Computed values

monoclinic GaCoLa2 [P2_1/m, monoclinic] / r²SCAN / 11 component of the elastic stiffness tensor in Voigt notation 61.4 GPa / 12 component of the elastic stiffness tensor in Voigt notation 30.9 GPa / 13 component of the elastic stiffness tensor in Voigt notation 34.9 GPa / 22 component of the elastic stiffness tensor in Voigt notation 62.0 GPa / 23 component of the elastic stiffness tensor in Voigt notation 34.0 GPa / 33 component of the elastic stiffness tensor in Voigt notation 81.6 GPa
Fe3Zn2 [P-1] / r²SCAN / 44 component of the elastic stiffness tensor in Voigt notation 97.8 GPa / 55 component of the elastic stiffness tensor in Voigt notation 75.0 GPa / 66 component of the elastic stiffness tensor in Voigt notation 94.6 GPa / 14 component of the elastic stiffness tensor in Voigt notation 17.6 GPa / 15 component of the elastic stiffness tensor in Voigt notation 38.1 GPa / 16 component of the elastic stiffness tensor in Voigt notation -32.0 GPa
orthorhombic Hg2MgS3 [Cmc2_1, orthorhombic] / r2SCAN+rVV10 / 11 component of the elastic stiffness tensor in Voigt notation 81.5 GPa / 12 component of the elastic stiffness tensor in Voigt notation 52.2 GPa / 13 component of the elastic stiffness tensor in Voigt notation 45.4 GPa / 22 component of the elastic stiffness tensor in Voigt notation 82.0 GPa / 23 component of the elastic stiffness tensor in Voigt notation 46.6 GPa / 33 component of the elastic stiffness tensor in Voigt notation 96.1 GPa
orthorhombic Ni3Cr2B6 [Amm2, orthorhombic] / r²SCAN / 11 component of the elastic stiffness tensor in Voigt notation 335 GPa / 12 component of the elastic stiffness tensor in Voigt notation 134 GPa / 13 component of the elastic stiffness tensor in Voigt notation 180 GPa / 22 component of the elastic stiffness tensor in Voigt notation 500 GPa / 23 component of the elastic stiffness tensor in Voigt notation 156 GPa / 33 component of the elastic stiffness tensor in Voigt notation 525 GPa
monoclinic PtCuLa2O6 [C2/m, monoclinic] / r²SCAN / 46 component of the elastic stiffness tensor in Voigt notation -20.5 GPa
monoclinic C8H7BrO [Cc, monoclinic] / r2SCAN+rVV10 / 46 component of the elastic stiffness tensor in Voigt notation -0.7 GPa
Sr4Zr4O11 [P1] / r²SCAN / 11 component of the elastic stiffness tensor in Voigt notation 238 GPa / 12 component of the elastic stiffness tensor in Voigt notation 96.8 GPa / 13 component of the elastic stiffness tensor in Voigt notation 93.7 GPa / 22 component of the elastic stiffness tensor in Voigt notation 229 GPa / 23 component of the elastic stiffness tensor in Voigt notation 79.6 GPa / 33 component of the elastic stiffness tensor in Voigt notation 275 GPa
monoclinic TiSrO3 [P2_1/m, monoclinic] / r²SCAN / 46 component of the elastic stiffness tensor in Voigt notation 0.6 GPa